Calculated properties

PBE0 predicts that Al on Hf's site next to La on Hf's site in HfO2 (Pca21) (remark: the host may rearrange around Al_Hf–La_Hf(0)) has a binding energy of the complex (positive means attraction) for Al_{Hf}[0] + La_{Hf}[0] → (Al_{Hf}-La_{Hf})[0] of 1.63 eV. r2SCAN gives Hf on Zr's site next to La on Zr's site in monoclinic ZrO2 (P21/c) a binding energy of the complex (positive means attraction) for Hf_{Zr}[0] + La_{Zr}[0] → (Hf_{Zr}-La_{Zr})[0] of 0.04 eV and a binding energy of the complex (positive means attraction) for Hf_{Zr}[0] + La_{Zr}[−] → (Hf_{Zr}-La_{Zr})[−] of 0.01 eV. PBE0 gives a pair made of Mg replacing In and W replacing In in bixbyite In2O3 a binding energy of the complex (positive means attraction) for Mg_{In}[−] + W_{In}[3+] → (Mg_{In}-W_{In})[2+] of 1.27 eV. HSE06 predicts that Al on Sc's site next to Mg on Sc's site in cubic Sc2O3 (Ia-3) has a binding energy of the complex (positive means attraction) for Fermi energy at mid-gap of -0.08 eV, a binding energy of the complex (positive means attraction) for Fermi energy at the conduction band edge of -0.19 eV and a binding energy of the complex (positive means attraction) for neutral pair from neutral constituents of 0.17 eV. r2SCAN predicts that a pair made of a Ge monovacancy and H in an interstitial position in zinc-blende SiGe (compositionally ordered alloy) (remark: v_Ge–H_i(-1) can rearrange into a lower defect; v_Ge(0) can rearrange into a lower defect) has a binding energy of the complex (positive means attraction) for V_{Ge}[0] + H_{i}[−] → (V_{Ge}-H_{i})[−] of 2.21 eV. PBE0 gives O on N's site next to interstitial H in BN (F-43m) a binding energy of the complex (positive means attraction) for O_{N}[+] + H_{i}[+] → (O_{N}-H_{i})[2+] of -0.64 eV and a binding energy of the complex (positive means attraction) for O_{N}[+] + H_{i}[−] → (O_{N}-H_{i})[0] of 2.31 eV. r2SCAN predicts that a pair made of a substitutional Zn atom and Fe in an interstitial position in diamond cubic Si (Fd-3m) has a binding energy of the complex (positive means attraction) for Zn_{Si}[−] + Fe_{i}[+] → (Zn_{Si}-Fe_{i})[0] of 1.35 eV and a binding energy of the complex (positive means attraction) for Zn_{Si}[2−] + Fe_{i}[+] → (Zn_{Si}-Fe_{i})[−] of 1.31 eV. HSE06 predicts that a pair made of F replacing N and Ge replacing Ga in alpha-GaN has a binding energy of the complex (positive means attraction) for Fermi energy at the valence band edge of -1.49 eV, a binding energy of the complex (positive means attraction) for Fermi energy at mid-gap of -1.21 eV, a binding energy of the complex (positive means attraction) for Fermi energy at the conduction band edge of 0.96 eV and a binding energy of the complex (positive means attraction) for neutral pair from neutral constituents of 0.96 eV. PBE0 predicts that a pair made of Al replacing Zn and N replacing O in monoclinic InGaZnO4 (P2/m) (compositionally ordered alloy) (remark: Al_Zn–N_O(+5) has rearranged away from the named sites; Al_Zn–N_O(+5) may not be converged; the host may rearrange around Al_Zn–N_O(+5); N_O(+4) may not be converged) has a binding energy of the complex (positive means attraction) for Al_{Zn}[+] + N_{O}[4+] → (Al_{Zn}-N_{O})[5+] of -1.95 eV. HSE06 predicts that a pair made of Ga replacing Al and Ga replacing Al in theta-Al2O3 (remark: some electrons of Ga_Al–Ga_Al(-2) may be the host's own; the host may rearrange around Ga_Al–Ga_Al(-2)) has a binding energy of the complex (positive means attraction) for Fermi energy at the conduction band edge of 0.10 eV. r2SCAN predicts that a pair made of C replacing O and N replacing O in monoclinic Ga2O3 (remark: C_O–N_O(+4) may not be converged; the host may rearrange around C_O–N_O(+4)) has a binding energy of the complex (positive means attraction) for C_{O}[4+] + N_{O}[0] → (C_{O}-N_{O})[4+] of 1.00 eV. PBE0 predicts that a pair made of Ga replacing Al and a N monovacancy in w-AlN has a binding energy of the complex (positive means attraction) for Ga_{Al}[0] + V_{N}[3+] → (Ga_{Al}-V_{N})[3+] of 0.40 eV, a binding energy of the complex (positive means attraction) for Ga_{Al}[0] + V_{N}[2+] → (Ga_{Al}-V_{N})[2+] of 0.39 eV, a binding energy of the complex (positive means attraction) for Ga_{Al}[0] + V_{N}[+] → (Ga_{Al}-V_{N})[+] of 0.48 eV, a binding energy of the complex (positive means attraction) for Ga_{Al}[0] + V_{N}[0] → (Ga_{Al}-V_{N})[0] of 0.65 eV, a binding energy of the complex (positive means attraction) for Ga_{Al}[0] + V_{N}[−] → (Ga_{Al}-V_{N})[−] of 0.94 eV and a binding energy of the complex (positive means attraction) for Ga_{Al}[0] + V_{N}[2−] → (Ga_{Al}-V_{N})[2−] of 1.11 eV. r2SCAN gives a pair made of Al replacing Si and F replacing O in zircon-type HfSiO4 (remark: Al_Si–F_O(-2) has rearranged away from the named sites; the host may rearrange around Al_Si–F_O(-2); the host may rearrange around F_O(-1)) a binding energy of the complex (positive means attraction) for Al_{Si}[−] + F_{O}[−] → (Al_{Si}-F_{O})[2−] of -0.71 eV. r2SCAN predicts that Be on C's site next to a vacancy of C in C (Fd-3m) (remark: Be_C–v_C(-3) may not be converged) has a binding energy of the complex (positive means attraction) for Be_{C}[2−] + V_{C}[−] → (Be_{C}-V_{C})[3−] of 1.06 eV. HSE06 gives a pair made of an O monovacancy and a Si monovacancy in quartz (SiO2) (P3221) (remark: a lower state of v_O–v_Si(+2) may be missing; v_O–v_Si(+2) may not be converged) a binding energy of the complex (positive means attraction) for Fermi energy at the valence band edge of 3.62 eV. HSE06 predicts that a pair made of Ca replacing La and H in an interstitial position in rhombohedral perovskite LaAlO3 has a binding energy of the complex (positive means attraction) for neutral pair from neutral constituents of 5.54 eV.